Formula; Symmetry; System; experiment; Theory; Remark; Result
ordered In0.75Al0.25Sb; P-43m; Mg at the Al position; -; DFT-HSE06; -; "(-1/0) charge transition level above the VBM 0.02 eV; (-1/0) charge transition level below the CBM 0.81 eV"
carbon dioxide-III; -; at 2 GPa; -; DFT (LDA); -; frequency of the lowest Γ-point optical mode (negative values denote imaginary frequencies) 89.17 1/cm
YBiRuO6; P-31c; -; -; DFT-r2SCAN; -; "mean Bader basin volume V_Bader of Y 12.4 Å3; mean Bader basin volume V_Bader of Bi 16.7 Å3; mean Bader basin volume V_Bader of Ru 9.7 Å3; mean Bader basin volume V_Bader of O 13.6 Å3"
beta-magnesium sulfate; -; Cu at an interstitial site; -; r2SCAN with HSE06 band edges; further charges may be stable; "(+1/+2) charge transition level above the VBM 1.95 eV; (+1/+2) charge transition level below the CBM 5.90 eV; (-1/+1) charge transition level above the VBM 5.79 eV; (-1/+1) charge transition level below the CBM 2.05 eV"
cadmium telluride; P4_2/mnm; -; CdTe (zincblende, F-43m): hole mass = 0.66 m_e; r2SCAN+rVV10; -; "electron DOS effective mass 0.11 m_0; effective density of states in the conduction band at 300 K 9.1e+17 per cm³; energy separation between the two lowest conduction bands 1.02 eV; hole effective mass 0.96 m_0; valence band DOS mass 1.6 m_0; N_v at 300 K 5.2e+19 per cm³"
PrErH2Cl4; P-6m2; H self-interstitial; -; r2SCAN+rVV10 with HSE06 band edges; -; "ZPL for capture of a valence-band hole (initial charge state -1) 3.08 eV; ⟨ħω⟩ (h⁺ capture, initial q = -1) 87 meV; photoluminescence peak energy for radiative recombination of a valence-band hole with the defect in charge state -1 2.01 eV; 300 K emission peak width (FWHM) for capture of a VBM hole by the -1 charge state 0.74 eV"
Rb2USe3S; Immm; -; -; r2SCAN+rVV10; -; electron band mass 2.40 m_0
BaZn4Sn3; P4/mmm; -; -; DFT-r2SCAN; -; "electric field gradient V_zz at Ba 0.99 ×10²¹ V/m²; (V_xx − V_yy)/V_zz at the Ba site 0.00; absolute value of the nuclear quadrupole coupling constant of barium 5.62 MHz; highest zero-field quadrupole resonance frequency of the Ba nuclei 2.81 MHz; electric field gradient V_zz at Zn -2.15 ×10²¹ V/m²; (V_xx − V_yy)/V_zz at the Zn site 0.53"